compound; space group; theory; result
GaTiF6; P-1; r2SCAN+U; "shear modulus 33.3 GPa; Young's modulus 72.4 GPa; lateral contraction ratio ν 0.09; density 3.84 g/cc; bulk modulus 22.4 GPa; Ranganathan–Ostoja-Starzewski anisotropy index 5.1"
Sr2ZrNbO6; #14; r2SCAN; "shear modulus 75 GPa; Young's modulus 196 GPa"
Mg3ZnTe4; I-42m; r2SCAN+rVV10; "shear modulus 15 GPa; Young's modulus 41 GPa"
ZnNi4O5; #12; r2SCAN+U; "shear modulus 99.7 GPa; Young's modulus 258 GPa"
Ba4Sc3O10; #139; r2SCAN; "shear modulus 47 GPa; Young's modulus 124 GPa"
MgZnSn2As4; I-4; r2SCAN+rVV10; "shear modulus 29.0 GPa; Young's modulus 74.9 GPa; lateral contraction ratio ν 0.29; density 4.98 g/cc; bulk modulus 59.5 GPa; Ranganathan–Ostoja-Starzewski anisotropy index 0.70"
AsTe2; #14; r2SCAN+rVV10; "shear modulus 12 GPa; Young's modulus 29 GPa"
double perovskite Cs2NaScF6; -; r2SCAN; "shear modulus 21.6 GPa; Young's modulus 55.2 GPa; lateral contraction ratio ν 0.28; density 4.33 g/cc; bulk modulus 41.0 GPa; Ranganathan–Ostoja-Starzewski anisotropy index 0.19"
La3ZnGaSe7; #173; r2SCAN+rVV10; "shear modulus 25.5 GPa; Young's modulus 65.8 GPa; lateral contraction ratio ν 0.29; density 5.90 g/cc; bulk modulus 52.5 GPa; Ranganathan–Ostoja-Starzewski anisotropy index 0.83"
orthorhombic URe2; -; r2SCAN; "shear modulus 29.7 GPa; Young's modulus 84.8 GPa; lateral contraction ratio ν 0.43; density 18.6 g/cc; bulk modulus 184 GPa; Ranganathan–Ostoja-Starzewski anisotropy index 2.5"
Y2RuAu; #225; r2SCAN; "shear modulus 35.3 GPa; Young's modulus 95.4 GPa; lateral contraction ratio ν 0.35; density 9.32 g/cc; bulk modulus 108 GPa; Ranganathan–Ostoja-Starzewski anisotropy index 0.13"
MnNi6Ge; #123; r2SCAN; "shear modulus 91.6 GPa; Young's modulus 238 GPa; lateral contraction ratio ν 0.30; density 8.95 g/cc; bulk modulus 197 GPa; Ranganathan–Ostoja-Starzewski anisotropy index 0.98"
Co28Al; #217; r2SCAN; "shear modulus 68.9 GPa; Young's modulus 187 GPa; lateral contraction ratio ν 0.36; density 8.79 g/cc; bulk modulus 216 GPa; Ranganathan–Ostoja-Starzewski anisotropy index 0.54"
Ca5Ir6O18; #204; r2SCAN; "shear modulus 49 GPa; Young's modulus 128 GPa"
ordered Sn0.25Ge0.25Si0.5; #122; r2SCAN+rVV10; "shear modulus 51 GPa; Young's modulus 125 GPa"
NaCd2InS4; #155; r2SCAN+rVV10; "shear modulus 5 GPa; Young's modulus 13 GPa"
Ta2V3Mn; #166; r2SCAN+rVV10; "shear modulus 102 GPa; Young's modulus 267 GPa"
BiSc4Te3; #139; r2SCAN+rVV10; "shear modulus 35.8 GPa; Young's modulus 91.6 GPa; lateral contraction ratio ν 0.28; density 6.27 g/cc; bulk modulus 69.1 GPa; Ranganathan–Ostoja-Starzewski anisotropy index 2.2"
Zr3Ru2RhGa3; #189; r2SCAN; "shear modulus 52.3 GPa; Young's modulus 142 GPa; lateral contraction ratio ν 0.36; density 8.63 g/cc; bulk modulus 162 GPa; Ranganathan–Ostoja-Starzewski anisotropy index 1.1"
Ba3WO5Cl2; #63; r2SCAN; "shear modulus 16.7 GPa; Young's modulus 44.8 GPa; lateral contraction ratio ν 0.34; density 5.35 g/cc; bulk modulus 46.2 GPa; Ranganathan–Ostoja-Starzewski anisotropy index 2.2"
ScPd2Al3; #191; r2SCAN; "shear modulus 73.3 GPa; Young's modulus 185 GPa; lateral contraction ratio ν 0.26; density 5.65 g/cc; bulk modulus 127 GPa; Ranganathan–Ostoja-Starzewski anisotropy index 0.11"
SrLu2O4; Pnma; r2SCAN; "shear modulus 77.7 GPa; Young's modulus 196 GPa; lateral contraction ratio ν 0.26; density 8.56 g/cc; bulk modulus 134 GPa; Ranganathan–Ostoja-Starzewski anisotropy index 0.13"
FeSeS; #31; r2SCAN; "shear modulus 116 GPa; Young's modulus 271 GPa; lateral contraction ratio ν 0.17; density 6.18 g/cc; bulk modulus 138 GPa; Ranganathan–Ostoja-Starzewski anisotropy index 0.22"
Na4Al3Ge3O12Cl; #218; r2SCAN; "shear modulus 25.2 GPa; Young's modulus 65.7 GPa; lateral contraction ratio ν 0.31; density 2.79 g/cc; bulk modulus 56.3 GPa; Ranganathan–Ostoja-Starzewski anisotropy index 0.36"